First-principles data

C15 YAl2 was studied in r²SCAN, where its cell volume V equals 484.6 Å³ and its number of formula units Z equals 8.
Cd2Zn2S3Se [P3m1] was studied in r²SCAN, where its cell volume equals 185.9 Å³ and its number of atoms in the cell equals 8.
Within r2SCAN+U, CdFe16Ge7O32 [P-43m] is found to have a conventional cell volume (Z = 1) of 609.3 Å³.
BiGeSe4 [P21/c] was studied in r2SCAN+rVV10, where its unit cell volume equals 701.8 Å³, its number of atoms in the cell equals 24 and its volume per atom equals 29.24 Å³.
Nb6W5Mo [Immm] was studied in r²SCAN, where its volume of the conventional unit cell (24 atoms) equals 402.2 Å³ and its volume per atom equals 16.76 Å³.
Within PBEsol, Sr2MgCrO6 [I4/m] is found to have a unit cell volume (Z = 2) of 227.3 Å³.
Within r²SCAN, K2Cu2SnO4 [C2/c] is found to have a unit cell volume (Z = 4) of 709.2 Å³.
Within PBEsol, PdCaF6 [R-3] is found to have a unit cell volume (hexagonal axes, 24 atoms) of 351.7 Å³ and a volume per atom of 14.66 Å³.
LaTaO4 [P2/c] was studied in r²SCAN, where its cell volume V (12 atoms) equals 165.7 Å³.
Li8SnO6 [R-3] was studied in MACE-MPA-0 (machine-learned potential), where its cell volume V (hexagonal axes) equals 410.7 Å³ and its number of formula units Z equals 3.
MgHg3SeSTe2 [Cm] was studied in HSE06 (remark: doubtful: two programs disagree under PBEsol), where its unit cell volume equals 488.1 Å³, its number of atoms in the cell equals 16 and its volume per atom equals 30.50 Å³.
Within PBEsol, K2HgSiSe4 [I-42m] is found to have a unit-cell volume (16 atoms) of 425.8 Å³.